Calculated properties

With r2SCAN, we obtain for Cu2(SO4)3 (C2/c) a me* at 9° from the (100) plane normal of 1.1 m0 and an effective electron mass in the b direction of 9.0 m0. With r²SCAN+rVV10, we obtain for K₃Tm₃US₈ (R-3m, #166) an ab-plane effective electron mass of 6.9 m0. With r²SCAN+rVV10, we obtain for Rb₃Ce₃ThSe₈ (R-3m, #166) an ab-plane effective electron mass of 12 m0. Calculations on Na₄Sr₂SiP₄ (Cc, #9) with r2SCAN yield a me* at 2° from the (100) plane normal of 0.27 m0, an effective electron mass in the b direction of 0.29 m0 and an electron effective mass in a direction tilted 2 degrees from the c axis of 0.65 m0. With r²SCAN+rVV10, we obtain for CsHoZnTe₃ (Cmcm, #63) an electron effective mass along a of 0.21 m0, an electron mass parallel to the c-axis of 1.1 m0 and an effective electron mass in the b direction of 6.0 m0. With r2SCAN, we obtain for CuMo₂SbO₈ (C2/c, #15) an electron effective mass in a direction tilted 3 degrees from the c axis of 1.1 m0, an effective electron mass in the b direction of 2.5 m0 and a me* at 3° from the (100) plane normal of 17 m0. Calculations on Tl3TcBr7 (Cm) with r²SCAN+rVV10 yield an effective mass of electrons at an angle of 8° to [101] of 4.0 m0, an effective electron mass in the b direction of 6.9 m0 and an effective mass of electrons at an angle of 9° to [10−1] of 9.1 m0. Calculations on NaBa₄B₁₀O₁₈BrF₂ (P2₁/c, #14) with r2SCAN yield an electron effective mass at 12° from the a axis of 0.71 m0, an effective electron mass in the b direction of 0.89 m0 and a me* at 12° from the ab-plane normal of 0.95 m0. With r2SCAN, we obtain for potassium trivanadate (P2₁/m, #11) an effective electron mass in the b direction of 1.9 m0 and an electron effective mass along a of 2.5 m0. With r2SCAN, we obtain for SrPtPuO6 (P-31c) an ab-plane effective electron mass of 20 m0. With r²SCAN+rVV10, we obtain for C₃₀H₁₈O₆ (P-1, #2) an electron effective mass in a direction tilted 2 degrees from the c axis of 2.2 m0, an electron effective mass at 13° from the a axis of 9.2 m0 and an effective electron mass at 7° to the b* axis of 37 m0. Calculations on BaBe2N2 (I4/mcm) with r2SCAN yield an ab-plane effective electron mass of 0.56 m0 and an electron mass parallel to the c-axis of 0.37 m0.